Computed values

At the r2SCAN level, Hf3N (space group R-3c) shows a unit cell volume (hexagonal axes) of 413.3 Å³ and a number of atoms in the cell of 24.
At the PET-MAD-S 1.6 (machine-learned potential) level, zircon-type ScVO4 shows a unit cell volume of 282.2 Å³ and a number of formula units Z of 4.
According to PBE, La2Ge2Te (space group I4/mmm) has a unit cell volume (Z = 2) of 281.4 Å³.
At the PBEsol level, ilmenite CdSnO3 (space group R-3) shows a unit cell volume (hexagonal axes, 30 atoms) of 391.8 Å³ and a volume per atom of 13.06 Å³.